Calculated properties

hexagonal Sc2VB6 in No. 191
functional: r²SCAN
shear modulus: 228 GPa
Young's modulus: 503 GPa
Poisson ratio: 0.10
density: 4.11 g/cm³
hydrostatic bulk modulus: 208 GPa
universal anisotropy index: 0.17